First-principles data

formula  space group  system  functional  surface ionisation potential at the HSE06 level [eV]  surface electron affinity (EA) from the HSE06 hybrid functional [eV]
CdBe4Te5  I-4  (312) surface, against: water  HSE06, as a correction to r²SCAN+rVV10  5.63  2.88